Cu3Nb4Rh in Pmmm, in the Nb4Ir3Rh lattice by DFT (LDA) → density of states within about 0.2 eV of the Fermi energy 0.876 states/eV per atom